Calculated properties

- Au3SnSb2 (Fmmm, orthorhombic): HSE06 calculated band gap 0.0 eV
- YAuPb (F-43m): HSE06 calculated band gap 0.0 eV
- NaCl-type CeTe: HSE06 calculated band gap 0.0 eV
- NbSn4S6Se4 (P3m1, trigonal): rMS-RPBEl calculated band gap 0.0 eV
- AgGaS2 (R3m, rhombohedral), constrained to the AgAlS2 lattice: HSE06 calculated band gap 1.6 eV [measured: unstrained AgGaS2 (I-42d): band gap 2.64 eV (300 K, direct, absorption)]
- Cs2PdSb2(010) surface (Cmcm, orthorhombic), d_slab = 22.6 Å: PBEsol calculated band gap 0.7 eV
- TiRh2Al3 (P4/mmm, tetragonal): HSE06 calculated band gap 0.0 eV
- Ba6Mg6AsP5H6 (P31m, trigonal): DD-RSH-CAM calculated band gap 2.7 eV
- Tl2NpGeSe4 (P2/m, monoclinic): r2SCAN+rVV10 calculated band gap 0.5 eV
- KCaPrCl6 (P-31c, trigonal): HSE06 (remark: 4f levels left out) calculated band gap 6.4 eV
- BaCuGaSn2 (I4mm, tetragonal), constrained to the BaPtGaSn2 lattice: HSE06 calculated band gap 0.0 eV
- Mo0.75W0.25Se2 (P63/mmc, hexagonal), randomly substituted solid solution: HSE06 calculated band gap 1.4 eV
- Al1.25As0.75O3 (R-3c, rhombohedral), randomly substituted solid solution: HSE06 (remark: The cell didn't keep the structure that is given, since its atoms moved up to 2.1 Å from their sites, so its values are those of a distorted form; The semilocal gap was 0.09 eV narrower at other k-points than at the end members' valleys, so the gap is too wide by about that) calculated band gap 4.3 eV
- YInPo2 (R-3m, rhombohedral): HSE06 calculated band gap 0.2 eV
- KBrO4 (Pnma, orthorhombic): G0W0 with spin-orbit coupling calculated band gap 7.8 eV
- PbReF6 (R-3, rhombohedral): HSE06 calculated band gap 3.9 eV